{"formula": "BiSbTe3", "sg": "P2/m", "xc": "r2SCAN+rVV10", "heat capacity at 50 K and constant volume [J/(mol K)]": 78.0, "heat capacity at 100 K and constant volume [J/(mol K)]": 109.0, "heat capacity at 200 K and constant volume [J/(mol K)]": 120.5, "heat capacity at 298 K and constant volume [J/(mol K)]": 122.5, "heat capacity at 600 K and constant volume [J/(mol K)]": 124.0, "heat capacity at 1000 K and constant volume [J/(mol K)]": 124.5}